Simulation summary

1. BiMgLi (No. 63): rev-vdW-DF2 average DOS within approximately ±0.2 eV of the Fermi level 0.445 states/eV per atom